At the r2SCANh level, NaLi2MgAlS4 (Cc) shows a magnetization M of 0.00 μ_B/atom.

According to r²SCAN, CoB2O4 (Imm2) has a density ρ of 4.11 g cm⁻³ and a cohesive energy per atom of 6.22 eV per atom.

According to r2SCAN+U, GaCr(HF2)F5 (Pc) has a density ρ of 3.67 g cm⁻³ and an energy relative to competing phases of 21 meV atom⁻¹.

At the phonons alone in r2SCAN, at 300 K level, D022 TiAl3 (I4/mmm) shows an electron λ_mfp (300 K, r2SCAN) of 16.0 nm.

At the WC level, half-Heusler VFeSb (using the NbFeSb cell parameters) shows a maximum local spin moment of 0.000 μB.

At the LDA level, NaNCO (R3m) (+1.2% biaxial strain parallel to (0001)) shows a strain energy per atom of 0.516 meV atom⁻¹ and a direction-averaged in-plane stress σip (positive for tension) of 0.557 GPa.

At the r²SCAN level, Mg5Ir2Pt (P4/mmm) shows a density ρ of 8.93 g cm⁻³, an energy relative to competing phases of 53 meV atom⁻¹, a cohesive energy per atom of 4.01 eV per atom and a DOS(EF) of 0.34 per eV per atom.

At the r²SCAN level, CuZn3 (Pmm2) shows a density ρ of 8.19 g cm⁻³, an energy relative to competing phases of 15 meV atom⁻¹, a cohesive energy per atom of 2.15 eV per atom and a DOS(EF) of 0.21 per eV per atom.

According to LDA, OsSe2 (P4_2/mnm) has a calculated electronic band gap of 0.00 eV.

According to r²SCAN, V4Be2C5 (P-3m1) has an atomic volume of 8.3 Å^3/atom.

At the PBE level, YMgNi4 (F-43m) shows a magnetization M of 0.00 μ_B/atom.

At the r2SCAN+rVV10 level, Tl2CrBr4 (Cmce) shows a heat of formation of -0.95 eV per atom.

At the r2SCAN+rVV10 level, KAlSiTe4 (P4/nbm) shows a heat of formation of -0.58 eV per atom.

According to r2SCAN+rVV10, SrZnH (Pnma) has an atomic volume of 20.4 Å^3/atom.

At the r²SCAN level, beta-Na3PS4 shows a high-frequency dielectric constant ε∞ (r2SCAN) of 3.91.

At the HSE06+D3 level, 3R-ZrCl2 (R3m) shows a static k value of 9.1.